Simulation summary

Compound & Symmetry & Method & Colour CIELAB (L*) & Colour CIELAB (a*) & Colour CIELAB (b*) & Colour CIELAB (C*) \\
\hline
PaRu3Ga2 & P-3m1 & r²SCAN & 77 & 0.00 & 0.00 & 1 \\
TiPd8Al2 & C2/m & r²SCAN & 85 & -1 & 2 & 3 \\
La3HfP4 & Cmmm & r²SCAN & 66 & -1 & -1 & 1 \\
VMo2 & C2/m & r²SCAN & 81 & -2 & 1 & 2 \\
Sr2PtCu3Sb4 & P-4m2 & r²SCAN & 68 & 4 & -10 & 11 \\
Zr2AuGa & P4/mmm & r²SCAN & 78 & -1 & 7 & 7 \\
La2Pt5Si & Imm2 & r²SCAN & 78 & 2 & 5 & 5 \\
ScCuAl5 & P4/mmm & r²SCAN & 81 & -1 & 0.00 & 1 \\
Sr2IrZn & R3m & r2SCAN+rVV10 & 72 & 6 & -6 & 8 \\
BaZr2S4 & Cmcm & r²SCAN & 59 & 5 & 6 & 8 \\
PdPt3Ge4 & Pm & r²SCAN & 77 & -2 & 0.00 & 2 \\
NiCuZn5 & P4/mmm & r²SCAN & 81 & 10 & 1 & 10 \\
Lu5In3 & P63/mcm & r²SCAN & 81 & -6 & 13 & 14 \\
Fe5Rh & Cmmm & r²SCAN & 80 & 0.00 & 5 & 5 \\
Zr4In3Al & P4/mmm & r²SCAN & 74 & 2 & 1 & 2 \\
BaNiZn3 & Pm-3m & r²SCAN & 79 & -6 & -3 & 7 \\